Simulation summary

Within r2SCAN+rVV10, the zirconium gallium telluride Zr$_{2}$GaTe (space group Cmcm) is found to have a mean Bader basin volume (Zr) of 17.2 Å³, a mean Bader basin volume (Ga) of 20.5 Å³ and a mean Bader basin volume (Te) of 33.8 Å³.